First-principles data

La2O2Te [I4/mmm], +1.5% biaxial strain in the (001) plane | DFT (PBEsol) | strain normal to the (001) plane -1.229 %